LDA run on WV₂SnS₈ (No. 10) (remark: doubtful: it includes the strain energy of another functional's geometry) finished: formation energy from the elements = -0.78 eV/atom
r²SCAN+U+rVV10 run on CsSrTiBr₆ (No. 1) finished: calculated bandgap energy = 1.69 eV
r²SCAN+rVV10 run on Ba₈Rh₃Se (No. 166) finished: distance between the nearest barium and rhodium atoms = 3.03 Å, distance between the nearest barium and selenium atoms = 3.20 Å
HSE run on NaLiSeO₄ (No. 82), (100) facet, t_film = 10.5 Å finished: surface ionisation energy = 8.69 eV
r²SCAN+U run on NiAsO₂ (No. 166) finished: number of electrons in occupied 3d states per Ni atom = 8.2, Ni 3d-band center vs. E_F (occupied states) = -3.18 eV, number of electrons in occupied 4s states per As atom = 1.5, As 4s-band center vs. E_F (occupied states) = -9.37 eV, number of electrons in occupied 4p states per As atom = 2.2, As 4p-band center vs. E_F (occupied states) = -4.25 eV
r²SCAN+rVV10 with HSE06 band edges run on Rb₃Ac₂BiS₆ (No. 12), Zr-for-Ac substitution (Zr_Ac) (remark: further charges may be stable) finished: photoluminescence linewidth at 300 K for recombination of a valence-band hole with the defect in charge state 0 = 0.41 eV
r²SCAN+U run on Mn₃Fe(PO₄)₆ (No. 146) finished: number of electrons in occupied 2p states per O atom = 4.9, O 2p-band center vs. E_F (occupied states) = -2.92 eV
WC run on AgBi (No. 51) finished: calculated bandgap energy = 0.00 eV; vs experimental value: AgBi (phase not stated): band gap = 0 eV (a metal, no gap)
r²SCAN run on NbPt₁₂Zn₃ (No. 123) finished: N(E_F) with SOC = 0.73 per eV per atom, E_coh (SOC) = 4.99 eV/atom
r²SCAN+rVV10 run on Pb₆Se₅ (No. 12) (remark: has imaginary modes; without LO-TO splitting) finished: highest phonon wavenumber at q = 0 (without LO–TO splitting) = 147 1/cm
MS-PBEl run on CdCrRh₄Ga₂ (No. 123) (remark: doubtful: it includes the strain energy of another functional's geometry) finished: formation energy from the elements = -0.44 eV/atom
r²SCAN+rVV10 run on tetragonal Ir₃Si (001)/orthorhombic Ta₃I₇ (001) interface (remark: this method failed a lab check: work of separation) finished: W_sep = 0.672 J/m^2
r²SCAN+rVV10 run on CaYb₂SbBr₃ (No. 123) finished: distance to the convex hull = 31 meV per atom, atomization energy per atom = 3.85 eV/atom, theoretical density = 5.70 g/cm³, ΔE_f with SOC = -1.830 eV/atom
r²SCAN run on LaCuSnS₃ (No. 11), -2% (001) biaxial strain (remark: doubtful: it relaxed to a cell whose proportions differ from the given one's by over 8%) finished: minimum optical phonon frequency ω_min at the Γ point (imaginary modes negative) = 48.34 1/cm, average ε_∞ = 7.403, n_∞ (orientational average) = 2.721
r²SCAN+rVV10 and r²SCAN run on CdAlAsSe (No. 160) finished: α_e = 0.271, polaron binding energy for electrons = 8.5 meV, m*_pol (electron) = 0.12 m_0, Fröhlich electron-phonon coupling parameter for holes = 0.572, hole polaron binding energy = 18 meV, effective mass of the hole polaron = 0.57 m_0
r²SCAN+rVV10 run on Zn(IO₃)(OH) (No. 9) finished: calculated bandgap energy = 3.92 eV
r²SCAN run on Ra2YIrO6 (Fm-3m) finished: number of electrons in occupied 4d states per Y atom = 1.4, Y 4d-band center vs. E_F (occupied states) = -4.09 eV, number of electrons in occupied 5d states per Ir atom = 6.4, Ir 5d-band center vs. E_F (occupied states) = -4.57 eV, number of electrons in occupied 2p states per O atom = 5.1, O 2p-band center vs. E_F (occupied states) = -3.48 eV
r²SCAN+rVV10 run on TlIn2GaSe4 (I222) finished: Tl-site V_zz = 3.21 ×10²¹ V/m², asymmetry parameter of the electric field gradient at Tl = 0.76, Ga-site V_zz = -0.97 ×10²¹ V/m², asymmetry parameter of the electric field gradient at Ga = 0.16, size of the Ga NMR quadrupolar coupling C_Q = 4.03 MHz, highest Ga NQR frequency = 2.02 MHz
MGGAC run on Ta₄Ru (No. 87), (110) facet, t_film = 5.1 Å finished: electronic density of states near the Fermi level (within about 0.2 eV) = 1.510 states/eV per atom
r²SCAN+D3(BJ) run on C₁₀H₆Cl₂AuI₄N₂ (No. 2), (001) in-plane biaxial strain of -3%, no out-of-plane cell relaxation finished: average nearest-neighbour interatomic distance = 1.465 Å, shortest H nearest-neighbour distance = 1.079 Å, maximum distance from H to its first-shell neighbors = 1.081 Å
r²SCAN run on SnTa2O6 (C2/c) finished: elastic constant C44 = 117 GPa, elastic constant C55 = 60.2 GPa, elastic constant C66 = 65.0 GPa, elastic constant C15 = 28.6 GPa, elastic constant C25 = 1.0 GPa, elastic constant C35 = 29.5 GPa
r²SCAN run on FeRh₄Zn₃ (No. 47) finished: number of electrons in occupied 3d states per Fe atom = 6.4, Fe 3d-band center vs. E_F (occupied states) = -3.74 eV, number of electrons in occupied 4d states per Rh atom = 8.6, Rh 4d-band center vs. E_F (occupied states) = -2.17 eV, number of electrons in occupied 3d states per Zn atom = 10, Zn 3d-band center vs. E_F (occupied states) = -6.77 eV
r²SCAN run on Sc₂RuPt₃Si₄ (No. 115) finished: R(450 nm) = 47 %, R(550 nm) = 51 %, R(633 nm) = 51 %, R(650 nm) = 51 %
AM05 run on SrMg₂Sb₂O₈ (No. 147) finished: electron effective mass = 0.48 m_0
r²SCAN run on LaScCu₁₀ (No. 47) finished: hyperbolic window width = 0.00 eV, mean interband ε″ (800–2500 nm) = 40
r²SCAN run on TaO₂ (No. 14) finished: B_0 = 254 GPa
r²SCAN+rVV10 with HSE06 band edges run on AgBi₂Se₃Cl (No. 11), Se interstitial (Seᵢ), defect formation energy minimized over growth conditions (remark: further charges may be stable) finished: defect formation energy of the +2 charge state for E_F at the valence band edge = 0.99 eV, defect formation energy of the +1 charge state for E_F at the valence band edge = 1.68 eV, defect formation energy of the 0 charge state for E_F at the valence band edge = 1.62 eV
r²SCAN+rVV10 with HSE06 band edges run on cubic Co₂MnSi (111) contact on α-GaGeTe (0001) (remark: this method failed a lab check: a barrier's change between two metals on one substrate) finished: n-type barrier height = 0.223 eV, p-type barrier height = 0.581 eV
r²SCAN+U run on BiMnSbO₆ (No. 102) finished: magnitude of m_s(Mn) with SOC = 3.85 μ_B
GGA-PBEsol run on Hf2Co7 (C2/m) finished: calculated bandgap energy = 0.00 eV
r²SCAN+rVV10 shifted to the HSE06 gap run on K₄AuBr₃ (No. 65) finished: direct absorption edge (α = 1 μm⁻¹) = 3.77 eV, calculated optical absorption onset relative to E_g = 0.00 eV, direct absorption edge (α = 10 μm⁻¹) = 3.97 eV, direct absorption coefficient at 589 nm = 0.00 per μm, ideal solar cell efficiency for a 0.5 μm thick absorber with direct absorption only = 0.3 %
r²SCAN with HSE06's shift run on In₂O₃-SnO₂-Ga₂O₃-ZnO glass (40.4 mol% In₂O₃, 10.3 mol% ZnO and 6.6 mol% Ga₂O₃, balance SnO₂) (remark: a learned potential made the glass) finished: RI at 633 nm = 2.107